Simulation summary

r²SCAN predicts that monoclinic GaNa3B4O9 [P2_1/m] (at 600 K) has a median free path of the heat carriers of 11 nm, a median v_g (heat carriers) of 3.2 km s⁻¹ and a τ_median of heat-conducting phonons of 3.1 ps.
r²SCAN gives the (100) face of cubic iron nickel silicide (Fe3NiSi) [P2_13] a work function φ of 4.42 eV.
r2SCAN+rVV10 with HSE06 band edges gives Ga on Be's site in K4BeP2 [R-3m] (in the growth that favours it most) (remark: further charges may be stable) a formation energy at the VBM for charge state +1 of -0.66 eV and a formation energy at the VBM for charge state -1 of 2.70 eV.
MACE-MPA-0 (machine-learned potential) gives orthorhombic actinium lutetium telluride (AcLuTe3) [Cmcm] a lowest zone-center optical phonon frequency (negative if imaginary) of 38.11 1/cm.